{"compound": "La3Ir2Cu4", "space_group": "C2/m", "method": "r²SCAN", "remark": "metallic, and in good metals electrons carry most of the heat", "K/μ": 4.11, "longitudinal wave speed cL [km/s]": 3.56, "S-wave velocity VS [km/s]": 1.53, "average sound velocity [km/s]": 1.72, "Debye temperature [K]": 186, "κ_min [W m-1 K-1]": 0.49}
{"compound": "tetragonal Rh2NiTi", "space_group": "P4/mmm, No. 123", "method": "r²SCAN", "remark": "metallic, and in good metals electrons carry most of the heat", "K/μ": 1.92, "longitudinal wave speed cL [km/s]": 6.28, "S-wave velocity VS [km/s]": 3.48, "average sound velocity [km/s]": 3.87, "Debye temperature [K]": 489, "κ_min [W m-1 K-1]": 1.3}